Computed values

## RbMnF₅ (C2/c)
r2SCAN+U results
cell volume V: 431.2 Å³
number of formula units Z: 4

## CrSi (P2₁3)
r2SCANh results
cell volume (Z = 4): 99.84 Å³

## Hf₆ZrTiPd₄ (I4mm)
DFT-PBEsol results
unit cell volume (24 atoms): 444.1 Å³

## Zr₄RuOs₃Fe₄Sn₄ (P4̄3m)
PET-OMat-S (machine-learned potential) results
volume of the unit cell (16 atoms): 260.2 Å³

## MoRu₄Al₃ (Pmmm)
PET-MAD-S 1.6 (machine-learned potential) results
unit-cell volume: 109.4 Å³
number of atoms in the cell: 8

## K2PbCl6 (P-3)
r2SCAN+rVV10 results
volume of the conventional unit cell: 248.0 Å³
number of formula units Z: 1

## Y₅Ga₃N₈ (C222)
PET-OMat-S (machine-learned potential) results
cell volume: 421.7 Å³
number of atoms in the cell: 32
volume per atom: 13.18 Å³

## TaNbCrRu (P4mm)
DFT-PBEsol results
unit-cell volume: 59.50 Å³
number of formula units Z: 1

## LiAlGe₂Si₅As₂ (P3m1)
DFT-r2SCAN results
cell volume V (Z = 1): 234.6 Å³
volume per atom: 21.33 Å³

## LaYCdZn (P4mm)
MACE-MPA-0 (machine-learned potential) results
conventional cell volume (Z = 1): 106.2 Å³

## Ba2Ga2O5 (C2/m)
MACE-MPA-0 (machine-learned potential) results
unit cell volume (Z = 2): 282.8 Å³
volume per atom: 15.71 Å³

## Na6OTe2 (P-3m1)
PET-OMat-S (machine-learned potential) results
unit cell volume: 215.7 Å³
number of formula units Z: 1
volume per atom: 23.97 Å³

## Y₂CrN (C2/m)
DFT-PBEsol results
unit cell volume: 149.8 Å³
number of formula units Z: 2

## CuMg₃₀GaV₁₆O₇₂ (P3)
DFT-r2SCAN results
volume of the conventional unit cell: 1187 Å³
number of atoms in the cell: 120

## Pb₃SiGe₄ (Amm2)
r2SCAN+rVV10+SOC results
volume of the unit cell (16 atoms): 455.1 Å³
volume per atom: 28.44 Å³

## Zr₅TaGe₄ (P4/m)
DFT-r2SCAN results
unit-cell volume: 189.3 Å³
number of atoms in the cell: 10

## Pb₄SnTeS₄ (R3m)
DFT-r2SCAN results
cell volume (hexagonal axes, Z = 3): 831.9 Å³
volume per atom: 27.73 Å³

## NaInS2 (R-3m)
r2SCAN+D4 results
unit cell volume (hexagonal axes, 12 atoms): 248.6 Å³
volume per atom: 20.71 Å³

## PtAl₅ (P4/mmm)
SevenNet-l3i5 (machine-learned potential) results
unit cell volume: 95.08 Å³
number of atoms in the cell: 6

## γ-Nb₄N₃
DFT-PBE results
unit cell volume: 167.5 Å³
number of formula units Z: 2
volume per atom: 11.96 Å³

## Ag₄AuF₅ (Immm)
DFT-r2SCAN results
volume of the unit cell: 312.2 Å³
number of atoms in the cell: 20

## Sr₂HfSnO₆ (P4/mmm)
DFT-PBEsol results
volume of the unit cell: 135.8 Å³
number of atoms in the cell: 10

## stannite-type Cu₂CdSnTe₄
PBE+D3(BJ) results
unit cell volume (16 atoms): 483.4 Å³
volume per atom: 30.22 Å³

## Rb₃Cl₂Br (P3̄m1)
DFT-PBEsol results
cell volume: 219.9 Å³
number of atoms in the cell: 6
volume per atom: 36.65 Å³